DFT results

- Ca2AlBiO6 (space group I4/m): SevenNet-0 (machine-learned potential) unit cell volume (20 atoms) 244.6 Å³
- SrSi4O9 (space group Ama2): HSE cell volume V 804.2 Å³, number of formula units Z 4, volume per atom 14.36 Å³
- MgHg3SeTe3 (space group R3m): vdW-DF3-opt1 unit cell volume (hexagonal axes) 799.9 Å³, number of formula units Z 3
- Cd2Mn2SeTe3 (space group P3m1): WC unit-cell volume 195.8 Å³, number of formula units Z 1, volume per atom 24.48 Å³
- ZrSnO4 (space group I41/amd): WC unit cell volume 318.6 Å³, number of formula units Z 4
- ZrOS (space group F-43m): MACE-MPA-0 (machine-learned potential) unit-cell volume (12 atoms) 192.7 Å³
- Cs2O6BrCl (space group Cm): MACE-MPA-0 (machine-learned potential) unit-cell volume 446.2 Å³, number of formula units Z 2
- YOI (space group C2/m): r²SCAN+D4 cell volume V 628.1 Å³, number of atoms in the cell 24, volume per atom 26.17 Å³